DFT results

According to r2SCAN+rVV10, anti-K2NiF4-type Ca4P2O has a cell volume of 299.8 Å³, a number of formula units Z of 2 and a volume per atom of 21.42 Å³. According to r2SCAN+rVV10, monoclinic IBrCl5 in #5 has a unit cell volume of 895.2 Å³, a number of atoms in the cell of 28 and a volume per atom of 31.97 Å³. According to DFT-PBEsol, cubic strontium zirconium titanium oxide Sr2ZrTiO6 in #225 has a unit cell volume (40 atoms) of 515.0 Å³. According to DFT-PBEsol, zinc-blende GaSb in F-43m has a volume of the conventional unit cell of 228.4 Å³ and a number of formula units Z of 4. At the hybrid DFT (HSE06) level, cubic hafnium gallium oxide Hf4GaO8 in #216 shows a unit cell volume of 784.6 Å³ and a number of formula units Z of 4. According to DFT (LDA), orthorhombic Ti2N2S in #36 has a volume of the conventional unit cell (Z = 4) of 335.6 Å³. According to DFT (r2SCAN), orthorhombic yttrium copper silicide YCu4Si2 in #65 has a conventional cell volume (14 atoms) of 202.3 Å³ and a volume per atom of 14.45 Å³. At the DFT (r2SCAN) level, RbYSiO4 in P21/m shows a unit cell volume (Z = 2) of 225.0 Å³. At the r2SCAN+U level, trigonal barium vanadium fluoride Ba2V2F11 in #145 shows a unit cell volume (45 atoms) of 800.1 Å³ and a volume per atom of 17.78 Å³. According to DFT (r2SCAN), monoclinic BaPbCdO2Cl2 in #8 has a conventional cell volume (14 atoms) of 323.4 Å³. According to SevenNet-l3i5 (machine-learned potential), tetragonal cadmium scandium selenide CdSc2Se4 in #111 has a volume of the unit cell of 216.3 Å³ and a number of atoms in the cell of 7. At the PBEsol+U level, tetragonal Eu2STe in #123 shows a cell volume (4 atoms) of 121.4 Å³ and a volume per atom of 30.36 Å³.